CuAl (Pm-3m), (001)-plane biaxial strain: +1.6% / HSE06 hybrid DFT / lowest optical phonon frequency at Γ (imaginary shown as negative) 238.2 1/cm
B1 ScP, (100)-oriented surface / r2SCAN meta-GGA / specific surface energy 0.84 J m⁻²
FeAu3F7 (Cmmm) / HSE06 hybrid DFT / maximum local spin moment 4.365 μB
LiAgFeBr5 (C2/c) / r2SCAN+U+rVV10 / electron effective mass m* (in-plane) 38 m_0 / density-of-states mass of conduction electrons 20 m_0 / N_c at 300 K 2.3e+21 cm⁻³ / energy difference from the first conduction band to the next with the same spin 0.00 eV / hole effective mass 4.0 m_0 / in-plane effective mass of holes 5.3 m_0